DFT results

double perovskite CoO6ReSr2 by DFT-PBE -> unit cell volume (Z = 2) 249.4 Å³, volume per atom 12.47 Å³
orthorhombic CrIrRh2 (Amm2) by DFT-r2SCAN -> unit cell volume 217.1 Å³, number of atoms in the cell 16
tetragonal Ca2Ge3Ir4Sn (P-4m2) by DFT-r2SCAN -> unit cell volume (10 atoms) 187.3 Å³, volume per atom 18.73 Å³
tetragonal AuPd2Pt (P4/mmm) by DFT-PBEsol -> unit cell volume (4 atoms) 60.87 Å³
monoclinic bismuth monoselenide (P21/c) by PBE+D3(BJ) -> unit cell volume 236.8 Å³, number of atoms in the cell 8
monoclinic Ba2CoKN3 (P21/m) by DFT-r2SCAN -> unit cell volume (Z = 2) 308.1 Å³
Lu2VCrO6 (P4/mmm) by DFT-PBE -> unit cell volume (Z = 1) 109.7 Å³, volume per atom 10.97 Å³
Tl2Hg3Se4 (C2/c) by r2SCAN+rVV10 -> unit cell volume 997.9 Å³, number of formula units Z 4
cubic Hg4SSe3 (P-43m) by Stillinger-Weber (force field) -> unit cell volume (8 atoms) 218.8 Å³, volume per atom 27.35 Å³
monoclinic HfMo2S5Se5Ti2 (Cm) by rVV10 -> unit cell volume 639.7 Å³, number of atoms in the cell 30, volume per atom 21.32 Å³
tetragonal Ca12Ni2Zn3 (I4/mmm) by DFT-r2SCAN -> unit cell volume 1031 Å³, number of atoms in the cell 34
tetragonal Ta4VW (P4/mmm) by PET-MAD-S 1.6 (machine-learned potential) -> unit cell volume (Z = 1) 101.9 Å³
Pd3Zn4 (Immm) by DFT-r2SCAN -> unit cell volume 194.9 Å³, number of formula units Z 2, volume per atom 13.92 Å³
MAX-phase InNZr2 by DFT (LDA) -> unit cell volume (8 atoms) 133.2 Å³, volume per atom 16.65 Å³
trigonal LiMg2N2 (P-3m1) by DFT-r2SCAN -> unit cell volume 52.70 Å³, number of formula units Z 1
cubic As4Pd3Th3 (I-43d) by r2SCAN+rVV10 -> unit cell volume (40 atoms) 854.8 Å³
rhombohedral GeSb2SeTe3 (R3m) by optB88-vdW -> unit cell volume (hexagonal axes, 21 atoms) 661.1 Å³
monoclinic Cl2InP2V (Cm) by DFT (LDA) (remark: doubtful) -> unit cell volume (Z = 2) 269.6 Å³, volume per atom 22.47 Å³
rhombohedral S2TlTm (R-3m) by r2SCAN+rVV10 -> unit cell volume (hexagonal axes) 299.5 Å³, number of formula units Z 3
tetragonal terbium(III) arsenate (I41/amd) by DFT-PBE -> unit cell volume (Z = 4) 327.8 Å³, volume per atom 13.66 Å³
cubic Fe2GeIr (F-43m) by DFT-r2SCAN -> unit cell volume 206.9 Å³, number of atoms in the cell 16, volume per atom 12.93 Å³
orthorhombic CaCu4La (Immm) by DFT-r2SCAN -> unit cell volume (Z = 2) 240.6 Å³
tetragonal FPSrZn (P4/nmm) by DFT-r2SCAN -> unit cell volume 145.2 Å³, number of formula units Z 2
alpha-tin by optB88-vdW -> unit cell volume (8 atoms) 291.7 Å³, volume per atom 36.46 Å³
monoclinic CrGaO3 (C2/m) by DFT-HSE06 -> unit cell volume (20 atoms) 210.8 Å³
triclinic C4H4TlI3N2 (P-1) by HSE06+D3(BJ) -> unit cell volume 560.3 Å³, number of atoms in the cell 28
tetragonal HfMgSb (P4/nmm) by PET-MAD-S 1.6 (machine-learned potential) -> unit cell volume 136.1 Å³, number of atoms in the cell 6, volume per atom 22.68 Å³
rhombohedral N5Ta3Zr2 (R-3m) by DFT-PBE -> unit cell volume (hexagonal axes) 338.9 Å³, number of formula units Z 3, volume per atom 11.30 Å³
Cu4Mo5O17 (P-1) by r2SCAN+U+rVV10 -> unit cell volume 622.4 Å³, number of formula units Z 2, volume per atom 11.97 Å³
tetragonal AgHfTi (P4/nmm) by DFT-PBEsol -> unit cell volume (6 atoms) 108.9 Å³
cubic CdNd4Ni (F-43m) by DFT-PBE -> unit cell volume 2708 Å³, number of formula units Z 16
orthorhombic AgAu2Mg3Y3 (Amm2) by DFT-r2SCAN -> unit cell volume 408.0 Å³, number of formula units Z 2